Computed values

[r2SCAN shifted to the HSE06 gap] AcPuO4(OH)2 (P-1): principal index of refraction at λ = 589 nm with vibration direction 51° from c = 1.86, principal refractive index at 589 nm (32° from a) = 2.21, n (λ = 589 nm, E at 46° to b) = 2.30
[r2SCAN shifted to the HSE06 gap] monoclinic PdTeO₄ (P2₁/c, monoclinic): real part of the refractive index for E ∥ b at 589 nm = 2.75, principal index of refraction at λ = 589 nm with vibration direction 29° from c = 2.90, principal refractive index at 589 nm (50° from a) = 4.09
[r2SCAN+rVV10 shifted to the HSE06 gap] monoclinic CuAuF₅ (C2/c, monoclinic): principal refractive index at 589 nm (32° from a) = 1.61, principal index of refraction at λ = 589 nm with vibration direction 35° from c = 1.87, real part of the refractive index for E ∥ b at 589 nm = 1.88
[r2SCAN shifted to the HSE06 gap] rhombohedral Ag₃Al₂F₉ (R3̄c, rhombohedral): ordinary-ray index of refraction at a wavelength of 589 nm = 1.58, index of refraction along c at a wavelength of 589 nm = 1.56
[r2SCAN+U shifted to the HSE06 gap] SnMo5O8 (P21/c): principal index of refraction at λ = 589 nm with vibration direction 7° from c = 2.81, real part of the refractive index for E ∥ b at 589 nm = 3.00, refractive index at 589 nm for light polarized almost perpendicular to the bc plane = 3.09
[r2SCAN shifted to the HSE06 gap] Ca2Al(SO4)2ClF2·4H2O (I4/m): ordinary-ray index of refraction at a wavelength of 589 nm = 1.54, index of refraction along c at a wavelength of 589 nm = 1.59
[r2SCAN+rVV10 shifted to the HSE06 gap] orthorhombic C₅H₆Br₂N₂O₂ (Pnma, orthorhombic): refractive index na at 589 nm = 1.89, real part of the refractive index for E ∥ b at 589 nm = 1.56, index of refraction along c at a wavelength of 589 nm = 1.84
[r2SCAN shifted to the HSE06 gap] orthorhombic AgVO₃ (Cmcm, orthorhombic): refractive index na at 589 nm = 2.18, real part of the refractive index for E ∥ b at 589 nm = 2.28, index of refraction along c at a wavelength of 589 nm = 2.16
[r2SCAN+rVV10 shifted to the HSE06 gap] monoclinic MgGeI₄ (C2/m, monoclinic): refractive index at 589 nm for light polarized almost perpendicular to the bc plane = 2.52, principal index of refraction at λ = 589 nm with vibration direction 8° from c = 2.65, real part of the refractive index for E ∥ b at 589 nm = 2.67
[r2SCAN shifted to the HSE06 gap] Ca3CoN3 (Cmcm): refractive index na at 589 nm = 3.67, real part of the refractive index for E ∥ b at 589 nm = 3.02, index of refraction along c at a wavelength of 589 nm = 2.37
[r2SCAN shifted to the HSE06 gap] triclinic Lu₄(Te₄O₁₀)(SO₄)₄ (P1̄, triclinic): n (λ = 589 nm, E at 30° to b) = 1.77, principal refractive index at 589 nm (17° from a) = 1.83, principal index of refraction at λ = 589 nm with vibration direction 10° from c = 1.87
[r2SCAN+U shifted to the HSE06 gap] Ca12Co7ScO24 (C2): principal index of refraction at λ = 589 nm with vibration direction 35° from c = 2.35, real part of the refractive index for E ∥ b at 589 nm = 2.47, principal refractive index at 589 nm (38° from a) = 2.78